DFT results

[r2SCAN+U] LiCuCo3O8 (space group C2/m): formation energy = -0.99 eV per atom
[r²SCAN] uranium oxyselenide (UOSe) (space group P4/nmm): formation energy = -2.69 eV per atom
[r²SCAN] Sc2Se3 (space group Fddd): formation energy = -1.97 eV per atom
[r2SCAN+rVV10] PuSbOS2 (space group P2_1/m): formation energy = -1.76 eV per atom
[r2SCAN+rVV10] Li4Y3ScTe8 (space group R-3m): formation energy = -1.49 eV per atom
[r²SCAN] Co4GaGe3 (space group R3): formation energy = -0.09 eV per atom
[r²SCAN] Mg2PdCu2 (space group R-3m): formation energy = -0.26 eV per atom
[PET-OMAD-S (machine-learned potential)] TiTa2C2 (space group C2/c): formation energy = -0.77 eV per atom
[GGA-PBEsol] SrCaLaTaO6 (space group Cm): formation energy = -3.15 eV per atom
[r²SCAN] Ba2YPoO6 (space group R-3): formation energy = -2.60 eV per atom
[OFR2] IrGeSe (space group P2_1) (remark: doubtful: it includes the strain energy of another functional's geometry): formation energy = -0.46 eV per atom
[RPA@r2SCAN] Ca2Ni3As (space group R-3m): formation energy = -0.35 eV per atom
[r²SCAN] Hf3FeZn2 (space group Cmmm): formation energy = -0.21 eV per atom
[r²SCAN] K2InGaF6 (space group R-3): formation energy = -2.77 eV per atom
[r²SCAN] Y3Zn3Al (space group C2/m): formation energy = -0.41 eV per atom
[r2SCAN+U] CaMg30CrO32 (space group P4/mmm): formation energy = -2.99 eV per atom
[r2SCAN+rVV10] Tl4OBrF (space group P2_1/m): formation energy = -1.04 eV per atom
[r2SCAN+rVV10] Zr5In3Si (space group P6_3/mcm): formation energy = -0.56 eV per atom
[r2SCAN+rVV10] CuMg2AlTe4 (space group I-4): formation energy = -0.69 eV per atom
[HSE06] TaMoInC (space group P-3m1): formation energy = -0.27 eV per atom
[r²SCAN] Si0.5Ge1.5ON2 (space group Cmc21), random alloy: formation energy = -0.94 eV per atom
[PET-OMAD-S (machine-learned potential)] LaAgPdAu (space group Pmmm) (remark: doubtful: it relaxed to a cell whose proportions differ from the given one's by over 8%): formation energy = -0.41 eV per atom
[r²SCAN] Hf3Zr4Fe2 (space group P-1): formation energy = 0.06 eV per atom
[r2SCAN+U] BaMn2Am2O7 (space group I4/mmm): formation energy = -2.76 eV per atom